Computed values

With vdW-DF, we obtain for rhombohedral AgCuLa2 in R3m a unit cell volume (hexagonal axes, Z = 3) of 374.2 Å³.
Calculations on tetragonal PdRhTi4 in P4/mmm with rev-vdW-DF2 yield a unit cell volume of 93.43 Å³ and a number of formula units Z of 1.
Calculations on trigonal Hg2MgSSe2 in P3m1 with PET-OMat-S (machine-learned potential) yield a cell volume V (Z = 1) of 134.8 Å³.
With PET-OMat-S+D3(BJ) (machine-learned potential), we obtain for rhombohedral ZnGeN2 in R3m a volume of the conventional unit cell (hexagonal axes, 12 atoms) of 139.8 Å³.
Calculations on tetragonal MnEuNH2 in P4/mmm with r2SCAN yield a volume of the unit cell (5 atoms) of 51.05 Å³.
Calculations on Dy3TiBi5 in Pbcm with r²SCAN+rVV10 yield a unit cell volume of 1030 Å³, a number of atoms in the cell of 36 and a volume per atom of 28.60 Å³.
With optB86b-vdW, we obtain for BaAs3 in C2/m a unit cell volume of 436.0 Å³, a number of formula units Z of 4 and a volume per atom of 27.25 Å³.
With r2SCAN, we obtain for La2Ni2In in P4/mbm a cell volume V (10 atoms) of 225.3 Å³.
With r2SCAN, we obtain for tetragonal CoSmGe in P4/nmm a unit-cell volume (Z = 2) of 116.7 Å³ and a volume per atom of 19.45 Å³.
Calculations on triclinic Hf15CaO31 in P1 with r2SCAN yield a unit cell volume (47 atoms) of 539.6 Å³.
Calculations on WMoS4 in P-6m2 with optB88-vdW yield a volume of the unit cell of 110.8 Å³ and a number of atoms in the cell of 6.
With PBEsol, we obtain for NbV5C3 in P31m a volume of the unit cell (9 atoms) of 100.4 Å³.
With r2SCAN, we obtain for orthorhombic Fe14MoSi in Cmmm a unit cell volume of 379.5 Å³ and a number of formula units Z of 2.
Calculations on orthorhombic ZrTaSi in Fmmm with PBEsol (remark: doubtful: it relaxed to a cell whose proportions differ from the given one's by over 8%) yield a volume of the unit cell of 409.6 Å³ and a number of formula units Z of 8.
With r2SCAN, we obtain for K4SnSi7As12 in C2/c a cell volume V (96 atoms) of 2508 Å³.
Calculations on ZrMoN2 in R-3m with r2SCAN yield a conventional cell volume (hexagonal axes) of 132.4 Å³ and a number of formula units Z of 3.
Calculations on hexagonal Ni7Sc2 in P63/mmc with r2SCAN yield a unit cell volume (36 atoms) of 459.0 Å³.
Calculations on SrBi3 in Pm-3m with PBEsol yield a cell volume V of 124.0 Å³ and a number of atoms in the cell of 4.
Calculations on rhombohedral InPO2 in R-3m with HSE06 yield a unit cell volume (hexagonal axes, Z = 3) of 164.2 Å³ and a volume per atom of 13.69 Å³.
Calculations on monoclinic ordered Nb0.3Ta0.7 in C2/m with PET-MAD-S 1.6 (machine-learned potential) yield a cell volume V of 363.9 Å³, a number of atoms in the cell of 20 and a volume per atom of 18.19 Å³.
With r²SCAN+rVV10, we obtain for monoclinic YTlO2Br2 in P21/m a conventional cell volume of 280.4 Å³ and a number of formula units Z of 2.
With SG4, we obtain for HgScAu in Cmcm a unit cell volume of 231.3 Å³ and a number of atoms in the cell of 12.
Calculations on orthorhombic HgBa2Sb2 in Cmc21 with r²SCAN+rVV10 yield a unit cell volume (20 atoms) of 748.6 Å³.
With PET-OMat-S (machine-learned potential), we obtain for monoclinic Al2InN3 in Cm a unit cell volume of 295.5 Å³, a number of atoms in the cell of 24 and a volume per atom of 12.31 Å³.